We ran DFT-r2SCAN on the neutral lanthanum vacancy (VLa) in double perovskite La2O6RhZn (La-rich regime) and found that its defect formation energy (no ionic relaxation) is 12.39 eV and its net moment change is 3 μ_B.
When conduction electrons in orthorhombic indium oxychloride (InOCl) (space group Pmmn, orthorhombic) is calculated with r²SCAN + spin-orbit coupling, the (PF/τ)_max (300 K) is 2.4 ×10¹⁰ W/(m K² s), the (PF/τ)_max (600 K) is 6.7 ×10¹⁰ W/(m K² s) and the (PF/τ)_max (900 K) is 12 ×10¹⁰ W/(m K² s).
When tetragonal Co2ErSi2 (space group I4/mmm, tetragonal) is calculated with DFT-PBEsol (remark: doubtful), the density of electronic states g(E) within roughly 0.4 eV on either side of the Fermi level is 1.372 states/eV per atom.
When monoclinic Cr2GeK2S6 (space group C2/m, monoclinic) is calculated with r²SCAN shifted to the HSE06 gap, the refractive index along c* at a wavelength of 589 nm is 2.40, the refractive index n along [010] at λ = 589 nm is 2.94 and the a-axis refractive index at 589 nm is 2.96.
When tetragonal AlInAs2(112) [zincblende (110)] deposited on tetragonal AlInP2(100) [zincblende (110)], fit 3 is calculated with DFT-HSE06 (remark: not checked against measurements), the barrier height for holes going from AlInAs2 to AlInP2 is 0.52 eV and the barrier height for electrons going from AlInP2 to AlInAs2 is -0.25 eV.
When tetragonal ZnSnAs2(110)/tetragonal CuInSe2(110) is calculated with r²SCAN+rVV10, the work of separation is 1.33 J/m2, the minimum interfacial distance is 2.34 Å and the interface dipole barrier is -0.0819 eV.
We ran r²SCAN+D4 on the hexagonal CaMg3(10-11) surface (space group P6_3/mmc, hexagonal) (11.8 Å thick layer) and found that its density of electronic states g(E) within roughly 0.2 eV on either side of the Fermi level is 0.616 states/eV per atom.
When the hexagonal BNb5Si3(21-30) surface (space group P6_3/mcm, hexagonal) is calculated with DFT-r2SCAN, the surface energy σ is 2.50 J/m2.